the indium zirconium nitride In$_{5}$Zr$_{8}$N$_{11}$ (space group No. 166) was studied in DFT (PBEsol), where its unit cell volume (hexagonal axes, Z = 3) equals 1071 Å³ and its volume per atom equals 14.87 Å³.

Within SG4, the hafnium tantalum carbide HfTa$_{2}$C (space group No. 65) is found to have a unit cell volume (Z = 2) of 125.7 Å³ and a volume per atom of 15.71 Å³.

Within DFT (PBE), Zr3Si3N8 (space group Pm) is found to have a unit cell volume (14 atoms) of 190.9 Å³.

Within DFT (PBE), the cesium lithium zinc fluoride CsLiZnF$_{4}$ (space group No. 123) is found to have a unit cell volume of 120.7 Å³ and a number of formula units Z of 1.

Within vdW-DF2, RbH2PO4 (space group I-42d) is found to have a unit cell volume of 433.9 Å³ and a number of formula units Z of 4.

Within r2SCAN meta-GGA, rutile SnO$_{2}$ is found to have a unit cell volume of 72.52 Å³ and a number of atoms in the cell of 6.

Within PBE+D3(BJ), W$_{2}$MoS$_{4}$Se$_{2}$ (space group No. 8) is found to have a unit cell volume of 329.0 Å³ and a number of formula units Z of 2.

the silver scandium iridium oxide AgScIr$_{2}$O$_{6}$ (space group No. 12) was studied in r2SCAN meta-GGA, where its unit cell volume (Z = 2) equals 298.6 Å³.

Fe9Co7 (space group Pm-3m) was studied in r2SCAN meta-GGA, where its unit cell volume equals 183.0 Å³ and its number of atoms in the cell equals 16.

Within DFT (PBEsol), W$_{2}$Co$_{3}$Cu intermetallic (space group No. 166) is found to have a unit cell volume (hexagonal axes, Z = 3) of 213.0 Å³.

ThTe2 (space group Immm) was studied in r2SCAN+rVV10, where its unit cell volume equals 384.1 Å³ and its number of atoms in the cell equals 12.

B2 TiRh (space group No. 221) was studied in DFT (PBE), where its unit cell volume equals 30.24 Å³ and its number of formula units Z equals 1.